Simulation summary

r2SCAN+rVV10 shifted to the HSE06 gap predicts that C₂H₄F₂O₆Pb₂S₂ [C2/c, no. 15] has a zero-frequency electronic refractive index of 1.79, a high-frequency dielectric constant of 3.22, a n at 589 nm of 1.82, a long-wavelength birefringence of 0.018, a 589 nm birefringence of 0.019 and an Abbe value of 43. r2SCAN shifted to the HSE06 gap gives MnIn₂AlS₆ [C2/c, no. 15] a zero-frequency electronic refractive index of 2.76, a high-frequency dielectric constant of 7.61, a n at 589 nm of 3.03, a long-wavelength birefringence of 0.261, a 589 nm birefringence of 0.518 and an energy at which direct absorption first reaches 1 per micrometre of 1.36 eV. r2SCAN+U shifted to the HSE06 gap gives BaMo₂(P₂O₇)₂ [C2/c, no. 15] a zero-frequency electronic refractive index of 1.77, a high-frequency dielectric constant of 3.14, a n at 589 nm of 1.80, a long-wavelength birefringence of 0.025, a 589 nm birefringence of 0.028 and an Abbe value of 42. r2SCAN+rVV10 shifted to the HSE06 gap predicts that Rb₂BaCdAs₂ [Pmc2₁, no. 26] has a zero-frequency electronic refractive index of 2.96, a high-frequency dielectric constant of 8.77, a n at 589 nm of 3.49, a long-wavelength birefringence of 0.151, a 589 nm birefringence of 0.347 and an energy at which direct absorption first reaches 1 per micrometre of 0.90 eV. r2SCAN shifted to the HSE06 gap predicts that Eu(OH)Cl [P6₃mc, no. 186] has a zero-frequency electronic refractive index of 1.80, a high-frequency dielectric constant of 3.23, a n at 589 nm of 1.87, a long-wavelength birefringence of 0.035, a 589 nm birefringence of 0.054 and an energy at which direct absorption first reaches 1 per micrometre of 3.19 eV. r2SCAN+rVV10 shifted to the HSE06 gap predicts that RbTlCl₃ [R-3, no. 148] has a zero-frequency electronic refractive index of 1.91, a high-frequency dielectric constant of 3.63, a n at 589 nm of 2.09, a long-wavelength birefringence of 0.064, a 589 nm birefringence of 0.132 and an energy at which direct absorption first reaches 1 per micrometre of 2.66 eV. r2SCAN+rVV10 shifted to the HSE06 gap gives C₁₂H₁₅NOS [P-1, no. 2] a zero-frequency electronic refractive index of 1.85, a high-frequency dielectric constant of 3.41, a n at 589 nm of 1.93, a long-wavelength birefringence of 0.391, a 589 nm birefringence of 0.494 and an Abbe value of 12. r2SCAN+rVV10 shifted to the HSE06 gap predicts that Tl4TeBr2 [I-42d] has a zero-frequency electronic refractive index of 2.87, a high-frequency dielectric constant of 8.26, a n at 589 nm of 3.40, a long-wavelength birefringence of 0.110, a 589 nm birefringence of 0.092 and an energy at which direct absorption first reaches 1 per micrometre of 1.82 eV. r2SCAN shifted to the HSE06 gap predicts that YAcNpO6 [P-31c] has a zero-frequency electronic refractive index of 1.97, a high-frequency dielectric constant of 3.87, a n at 589 nm of 2.01, a long-wavelength birefringence of 0.108, a 589 nm birefringence of 0.117 and an Abbe value of 31. r2SCAN+rVV10 shifted to the HSE06 gap gives C₁₆H₁₃N₃ [P-1, no. 2] a zero-frequency electronic refractive index of 2.00, a high-frequency dielectric constant of 4.00, a n at 589 nm of 2.27, a long-wavelength birefringence of 0.838, a 589 nm birefringence of 1.342 and an energy at which direct absorption first reaches 1 per micrometre of 2.71 eV. r2SCAN shifted to the HSE06 gap gives Rb₂KInH₆ [Fm-3m, no. 225] a zero-frequency electronic refractive index of 1.76, a high-frequency dielectric constant of 3.11, a n at 589 nm of 1.81, an Abbe value of 21, an energy at which direct absorption first reaches 1 per micrometre of 4.03 eV and a calculated absorption onset energy minus bandgap of 1.10 eV. r2SCAN+rVV10 shifted to the HSE06 gap predicts that Ca₄Sb₂S [I4/mmm, no. 139] has a zero-frequency electronic refractive index of 2.81, a high-frequency dielectric constant of 7.91, a n at 589 nm of 3.58, a long-wavelength birefringence of 0.146, a 589 nm birefringence of 0.579 and an energy at which direct absorption first reaches 1 per micrometre of 2.02 eV. r2SCAN+rVV10 shifted to the HSE06 gap predicts that KPbSCl [R3m, no. 160] has a zero-frequency electronic refractive index of 2.18, a high-frequency dielectric constant of 4.75, a n at 589 nm of 2.29, a long-wavelength birefringence of 0.127, a 589 nm birefringence of 0.161 and an Abbe value of 14. r2SCAN shifted to the HSE06 gap gives Na₂BeCl₄ [Pnma, no. 62] a zero-frequency electronic refractive index of 1.59, a high-frequency dielectric constant of 2.52, a n at 589 nm of 1.60, a long-wavelength birefringence of 0.005, a 589 nm birefringence of 0.005 and an Abbe value of 53. r2SCAN+rVV10 shifted to the HSE06 gap gives C₃₀H₃₈N₆O₄ [P-1, no. 2] a zero-frequency electronic refractive index of 1.71, a high-frequency dielectric constant of 2.93, a n at 589 nm of 1.75, a long-wavelength birefringence of 0.121, a 589 nm birefringence of 0.122 and an Abbe value of 25. r2SCAN shifted to the HSE06 gap predicts that BiTaO₄ [Pnna, no. 52] has a zero-frequency electronic refractive index of 2.23, a high-frequency dielectric constant of 4.96, a n at 589 nm of 2.29, a long-wavelength birefringence of 0.032, a 589 nm birefringence of 0.037 and an Abbe value of 26. r2SCAN+rVV10 shifted to the HSE06 gap predicts that C₁₄H₁₃ClN₂PdS [P-1, no. 2] has a zero-frequency electronic refractive index of 2.09, a high-frequency dielectric constant of 4.36, a n at 589 nm of 2.40, a long-wavelength birefringence of 0.783, a 589 nm birefringence of 1.298 and an energy at which direct absorption first reaches 1 per micrometre of 2.35 eV. r2SCAN+rVV10 shifted to the HSE06 gap gives C9H7FeO4 [P-1] a zero-frequency electronic refractive index of 1.88, a high-frequency dielectric constant of 3.52, a n at 589 nm of 1.94, a long-wavelength birefringence of 0.107, a 589 nm birefringence of 0.164 and an Abbe value of 16. r2SCAN shifted to the HSE06 gap predicts that Ba₂Eu₂ZnPtO₈ [Pnma, no. 62] has a zero-frequency electronic refractive index of 2.15, a high-frequency dielectric constant of 4.62, a n at 589 nm of 2.26, a long-wavelength birefringence of 0.031, a 589 nm birefringence of 0.062 and an Abbe value of 8.2. r2SCAN shifted to the HSE06 gap gives Na5CuF8 [Cmmm] a zero-frequency electronic refractive index of 1.40, a high-frequency dielectric constant of 1.97, a n at 589 nm of 1.43, a long-wavelength birefringence of 0.017, a 589 nm birefringence of 0.021 and an Abbe value of 24. r2SCAN+rVV10 shifted to the HSE06 gap gives AgAuI2Cl2 [C2/c] a zero-frequency electronic refractive index of 2.86, a high-frequency dielectric constant of 8.18, a n at 589 nm of 4.17, a long-wavelength birefringence of 0.696, a 589 nm birefringence of 2.146 and an energy at which direct absorption first reaches 1 per micrometre of 1.67 eV. r2SCAN shifted to the HSE06 gap gives K₄CaU₃O₁₂ [Im-3m, no. 229] a zero-frequency electronic refractive index of 1.96, a high-frequency dielectric constant of 3.83, a n at 589 nm of 2.01, an Abbe value of 24, an energy at which direct absorption first reaches 1 per micrometre of 4.27 eV and a calculated absorption onset energy minus bandgap of 0.23 eV. r2SCAN+U+rVV10 shifted to the HSE06 gap predicts that EuFe2Br8 [C2/m] has a zero-frequency electronic refractive index of 2.17, a high-frequency dielectric constant of 4.73, a n at 589 nm of 1.64, a long-wavelength birefringence of 0.615, a 589 nm birefringence of 0.810 and an energy at which direct absorption first reaches 1 per micrometre of 1.25 eV. r2SCAN+rVV10 shifted to the HSE06 gap gives FrFe₂Te₃ [Cmcm, no. 63] a zero-frequency electronic refractive index of 2.87, a high-frequency dielectric constant of 8.21, a n at 589 nm of 3.49, a long-wavelength birefringence of 0.357, a 589 nm birefringence of 0.217 and an energy at which direct absorption first reaches 1 per micrometre of 1.60 eV.